L12 MgAg3 (space group Pm-3m)
functional: r2SCAN, from the Fermi surface
mean plasma frequency: 8.84 eV

cubic ZnIn5S8 (space group F-43m, no. 216)
functional: r2SCAN+rVV10, from the Fermi surface
mean plasma frequency: 2.95 eV

tetragonal WTcIr2 (space group P4/mmm, no. 123)
functional: r2SCAN, from the Fermi surface
mean plasma frequency: 6.30 eV

hexagonal ZrTiPt6 (space group P63/mmc, no. 194)
functional: r2SCAN, from the Fermi surface
mean plasma frequency: 1.79 eV

Ni3Bi2S2 (space group C2/m)
functional: r2SCAN+rVV10, from the Fermi surface
mean plasma frequency: 3.79 eV

orthorhombic TaO2 (tantalum dioxide) (space group Pca21, no. 29)
functional: r2SCAN, from the Fermi surface
mean plasma frequency: 1.02 eV

orthorhombic Na2SrN6 (space group Immm, no. 71)
functional: r2SCAN, from the Fermi surface
mean plasma frequency: 2.67 eV

cubic CsNa4Ba (space group F-43m, no. 216)
functional: r2SCAN, from the Fermi surface
mean plasma frequency: 1.70 eV